{"formula": "amorphous Hf2Si2O5N2", "case": "Pt on Si's site", "xc": "HSE06", "remark": "this method missed its lab check in oxides; a learned potential made the glass; only 3 of 6 sites gave a value", "standard deviation over sites of the vertical level above valence band (charge 0 to +1) [eV]": 0.66}
{"formula": "Sc₅ZrPd₄ intermetallic", "sg": "P4/mmm", "xc": "r2SCAN", "permittivity at 633 nm (ε1)": -6.6, "permittivity at 633 nm (ε2)": 10}
{"formula": "chalcopyrite LiInTe₂", "sg": "I4̄2d", "xc": "r2SCAN+rVV10", "field gradient Vzz (Li) [×10²¹ V/m²]": 0.022, "field gradient's asymmetry (Li)": 0.00, "quadrupole coupling size (Li) [MHz]": 0.022, "highest NQR line (Li) [MHz]": 0.011, "field gradient Vzz (In) [×10²¹ V/m²]": 0.37, "field gradient's asymmetry (In)": 0.00}
{"formula": "rhombohedral RbTmO₂(101̄4) on an anosovite-type Ta₃N₅(001) substrate", "xc": "r2SCAN+rVV10", "work of separation [J/m²]": 1.57, "shortest distance across [Å]": 1.96, "interface dipole [eV]": -2.62}